First-principles data

We ran r²SCAN+U on magnesium cobalt tin oxide (Mg30CoSnO32) [P4/mmm] and found that its distance to the next valence band of its spin is 0.06 eV. We ran r²SCAN with spin–orbit coupling on KNaThBr6 [P-31c] and found that its valence spin splitting is 0.00 meV, its valence spin splitting coefficient α is 0.00 eV Å, its conduction spin splitting is 0.00 meV and its conduction spin splitting coefficient α is 0.00 eV Å. We ran r2SCAN on intermetallic MnIr3 [I4/mmm] (spiral order, spins rotating in 120° steps) and found that its computed band gap is 0.00 eV. When Os3Ir on amorphous ZrO2 is calculated with r2SCAN (remark: a learned potential made the glass), the work function of the parted electrode is 4.96 eV and the unrelaxed work of separation is 2.21 J/m². When intermetallic ScNbFe3Co [R3m] is calculated with revTPSS (remark: the magnetic order is undecided), the largest atomic moment is 1.55 μB, the magnetisation is 0.00 T, the size of the spin polarisation at Fermi level is 0.00 % and the lead of parallel spins over the best other order is -5 meV per magnetic atom. We ran r2SCAN on intermetallic Mn4CuAl5 [P4/mmm] and found that its shear modulus is 79.9 GPa, its Young's modulus is 191 GPa, its Poisson ratio is 0.19, its density is 5.08 g/cm³, its hydrostatic bulk modulus is 102 GPa and its universal anisotropy index is 1.5. We ran HSE06 on Fe2CoAs2P4 [P-1] and found that its computed least direct gap is 1.59 eV. We ran r²SCAN+U on Sr2PdPuO6 [R-3] and found that its sizes of spin moments (with spin-orbit coupling, Pu) is 3.24 μB and its net spin moment (with spin-orbit coupling) is 3.83 μB per formula unit. When a neutral missing Hf atom in intermetallic HfZrAg [P4/nmm] (cell size N_atoms = 24) is calculated with HSE06, the density of states within about 0.4 eV of the Fermi level is 0.685 states/eV per atom. When Mg2SnGeN4 [Pc] is calculated with PBEsol, the hole mass (harmonic mean over directions) is 0.500 m_e, the shear modulus (Hill average) is 71.12 GPa, the Young's modulus (Hill average) is 182.4 GPa, the highest zone-centre vibration of the computed cell is 715.1 cm⁻¹, the energy of mixing from MgGeN2 and MgSnN2 in the Pna21 structure is 5.132 meV/atom and the Poisson's ratio (Hill average) is 0.282. We ran HSE06 with spin–orbit coupling on valence-band holes in Cu2CdGeS4 [I-42m] and found that its Seebeck coefficient at 600 K (doping 1e+18 per cm³) is 690 μV/K, its Seebeck coefficient at 600 K (doping 1e+19 per cm³) is 492 μV/K, its Seebeck coefficient at 600 K (doping 1e+20 per cm³) is 297 μV/K and its Seebeck coefficient at 600 K (doping 1e+21 per cm³) is 122 μV/K. We ran PBEsol on ScAlSb2 [P63mc] and found that its volume is 27.4 Å³ per atom. When lead cadmium selenide (PbCdSe2) [P-4m2] is calculated with vdW-DF-C09 (remark: without LO-TO splitting), the highest zone-center phonon is 185 cm⁻¹. When HgIn4As4Te [R3m] is calculated with HISS, the computed smallest direct gap is 0.400 eV and the hole mass (harmonic mean over directions) is 0.108 m_e. When Cr(110)/ZnAl2O4(001) is calculated with r²SCAN+rVV10 (remark: this method failed a lab check: a work of adhesion's change between two substrates), the work of separation is 1.54 J/m², the work of adhesion (at most twice the metal's surface energy) is 1.54 J/m² and the contact angle is 121 degrees. We ran r2SCAN on lanthanum iridium germanide (LaIr2Ge2) [I4/mmm] and found that its density is 11.86 g/cm³, its energy above competing phases is 10 meV/atom, its cohesive energy is 6.05 eV/atom and its states at Fermi level is 0.31 per eV per atom. When the (10-10) facet of intermetallic PtAu [P63/mmc] (9.7 Å slab) is calculated with HISS, the computed band gap is 0.00 eV. In the lab, bulk Au0.5Pt0.5 (alloy) shows a band gap of 0 eV (metallic, no gap). We ran PET-OMat-S+D3(BJ) (machine-learned potential) on Hg4SSeTe2 [I-42m] (uniaxial ε_[110] = +2.4%, ε_⊥ = 0) and found that its lowest optical phonon at the zone centre (negative if imaginary) is 14.63 cm⁻¹. We ran r²SCAN+rVV10 on Ba4Rh2AgZn [P-6m2] and found that its elastic constant (C11) is 49.6 GPa, its elastic constant (C12) is 36.2 GPa, its elastic constant (C13) is 6.2 GPa, its elastic constant (C33) is 24.2 GPa and its elastic constant (C44) is 1.3 GPa. We ran PBEsol on intermetallic Hf4WMn5 [P4/mmm] (remark: doubtful) and found that its density of states within about 0.2 eV of the Fermi level is 0.902 states/eV per atom and its largest spin moment on one atom is 0.882 μB. We ran LAK on PbGeP2 [I-42d] and found that its volume is 25.8 Å³ per atom. When indium gallium aluminum antimonide (In5GaAl2Sb8) [Cm] is calculated with PBEsol, the shortest distance from Ga to its first shell of neighbours is 2.897 Å and the longest distance from Ga to its first shell of neighbours is 3.301 Å. We ran r²SCAN with spin–orbit coupling on electron transport in palladium bromide (PdBr2) [C2/c] (remark: The undoped crystal's own electrons and holes change the coefficient by 10 μV/K or more up to 10¹⁹ per cm³ at 900 K, and the second set's often at heavier doping and lower temperature too. Those values hang on the gap, and on giving electrons and holes the same relaxation time. r2SCAN usually makes a gap too narrow. HSE06 gives these bands a gap of 1.84 eV) and found that its highest power factor over relaxation time (300 K) is 11 ×10¹⁰ W/(m K² s), its highest power factor over relaxation time (600 K) is 33 ×10¹⁰ W/(m K² s) and its highest power factor over relaxation time (900 K) is 52 ×10¹⁰ W/(m K² s). We ran PBEsol on cadmium mercury selenide (Cd3HgSe4) [Pm] (biaxially strained by -2.4% in the (100) plane) (remark: doubtful: the gap is so narrow that the bands may be crossed or inverted) and found that its computed band gap is 0.08 eV.